Compound & Space group & Functional & Cell volume [Å³] & Number of formula units Z \\
\hline
LiFe$_2$F$_6$ & P4$_2$/mnm, tetragonal & r²SCAN & 196.9 & 2 \\
YSc$_3$AlN$_5$ & Cm, monoclinic & r²SCAN & 231.1 & 2 \\